First-principles data

Task: estimate the HSE06+D3(BJ) result for MoReS3Te (No. 156).
Answer: softest optical mode frequency at q = 0 (negative if unstable) 34.09 1/cm

Q: What does HSE06 give for intermetallic Mo2CrMn3 (No. 166) (+1% biaxial (0001) strain at constant perpendicular cell length)?
A: The softest optical mode frequency at q = 0 (negative if unstable) is 131.8 1/cm.